trigonal NbReSe<sub>2</sub>Te<sub>2</sub> (P3m1)
functional: BEEF-vdW
volume of the unit cell: 150.3 Å³
number of atoms in the cell: 6

monoclinic YSc<sub>2</sub>In<sub>3</sub>Te<sub>6</sub> (C2/m)
functional: PET-OMAD-S (machine-learned potential)
unit-cell volume: 721.7 Å³
number of atoms in the cell: 24
volume per atom: 30.07 Å³

tetragonal BaMgMnBi<sub>2</sub> (P4/nmm)
functional: r2SCAN
unit-cell volume (Z = 2): 313.2 Å³

cubic MgNbCo<sub>2</sub> (Fm-3m)
functional: MACE-MPA-0 (machine-learned potential)
unit cell volume: 222.4 Å³
number of formula units Z: 4
volume per atom: 13.90 Å³

monoclinic Y<sub>2</sub>O<sub>2</sub>(O<sub>2</sub>) (C2/m)
functional: r2SCAN
unit-cell volume: 154.4 Å³
number of atoms in the cell: 12
volume per atom: 12.87 Å³

SrAg2Te2 (Fmmm)
functional: PBEsol+D3
unit cell volume: 514.8 Å³
number of formula units Z: 4
volume per atom: 25.74 Å³

monoclinic SnPb<sub>2</sub>CdTe<sub>4</sub> (P2/m)
functional: LDA
conventional cell volume (8 atoms): 243.4 Å³

orthorhombic NpO<sub>3</sub>F (Immm)
functional: r²SCAN+rVV10
volume of the conventional unit cell: 144.9 Å³
number of formula units Z: 2

orthorhombic CaZn<sub>3</sub>S<sub>2</sub>Se<sub>2</sub> (Amm2)
functional: r2SCAN
unit cell volume (Z = 2): 363.3 Å³

tetragonal NiRh<sub>2</sub>Ga<sub>3</sub> (P4/mmm)
functional: LDA
cell volume: 76.03 Å³
number of formula units Z: 1

trigonal Rb<sub>3</sub>TlAu<sub>6</sub>Se<sub>5</sub> (P31m)
functional: r²SCAN+rVV10
unit cell volume: 453.4 Å³
number of formula units Z: 1
volume per atom: 30.23 Å³

cubic ErZrCo<sub>2</sub> (Fm-3m)
functional: PBEsol
volume of the conventional unit cell: 259.2 Å³
number of atoms in the cell: 16

alpha-beryllium chloride (Ibam)
functional: PBEsol+D3
volume of the conventional unit cell: 247.3 Å³
number of atoms in the cell: 12

orthorhombic AuHgSn<sub>8</sub> (C222)
functional: PBE
volume of the conventional unit cell (20 atoms): 546.0 Å³
volume per atom: 27.30 Å³

cubic CrIr<sub>3</sub> (Pm-3m)
functional: WC
unit cell volume (Z = 1): 54.28 Å³

orthorhombic In<sub>2</sub>GaSb<sub>2</sub>As (Imm2)
functional: PET-OMAD-S (machine-learned potential)
unit cell volume: 363.2 Å³
number of atoms in the cell: 12

Rb3Dy3NpS8 (R-3m)
functional: r²SCAN+rVV10
unit cell volume (hexagonal axes, Z = 3): 1287 Å³

rhombohedral Mg<sub>4</sub>Pt<sub>2</sub>PdAg (R-3m)
functional: PBEsol
unit cell volume (hexagonal axes): 381.6 Å³
number of atoms in the cell: 24

rhombohedral Ca<sub>2</sub>RhZn<sub>3</sub> (R-3m)
functional: r2SCAN
unit cell volume (hexagonal axes, Z = 3): 334.3 Å³

cubic CsKUBr<sub>6</sub> (F-43m)
functional: PBEsol
conventional cell volume (36 atoms): 1290 Å³

hexagonal NbWRuC (P-6m2)
functional: PBEsol
cell volume V: 104.9 Å³
number of atoms in the cell: 8

tetragonal YGaN<sub>2</sub> (I4<sub>1</sub>/amd)
functional: MACE-MPA-0+D3(BJ) (machine-learned potential)
volume of the unit cell (16 atoms): 197.1 Å³
volume per atom: 12.32 Å³

rhombohedral Mg<sub>5</sub>S<sub>4</sub>Se (R3m)
functional: PET-OMat-S (machine-learned potential)
unit cell volume (hexagonal axes, 30 atoms): 714.9 Å³

thortveitite-type manganese pyrophosphate (C2/m)
functional: r²SCAN0
unit cell volume (22 atoms): 249.5 Å³

K5Lu14Na4O26Rb (#6)
functional: r²SCANh
unit cell volume (50 atoms): 715.0 Å³
volume per atom: 14.30 Å³

ω-titanium
functional: PET-OMat-S (machine-learned potential)
cell volume V (3 atoms): 51.43 Å³

cubic Ra<sub>2</sub>InSbO<sub>6</sub> (Fm-3m)
functional: r2SCAN
cell volume V: 590.8 Å³
number of atoms in the cell: 40
volume per atom: 14.77 Å³

rhombohedral V<sub>5</sub>Si (R-3m)
functional: PBEsol
unit cell volume (hexagonal axes): 234.8 Å³
number of atoms in the cell: 18

orthorhombic RuCoNi<sub>2</sub>Al<sub>4</sub> (Amm2)
functional: PBEsol
cell volume: 192.3 Å³
number of atoms in the cell: 16

Ta3Si5 (Pmmm)
functional: PET-OMAD-S (machine-learned potential)
unit cell volume (8 atoms): 120.5 Å³

cubic LiAu<sub>2</sub>Al (Fm-3m)
functional: PET-OMAD-S (machine-learned potential)
cell volume (Z = 4): 239.0 Å³
volume per atom: 14.94 Å³

orthorhombic SnPbGe<sub>2</sub> (Pmn2<sub>1</sub>)
functional: r2SCAN
conventional cell volume (8 atoms): 242.2 Å³
volume per atom: 30.28 Å³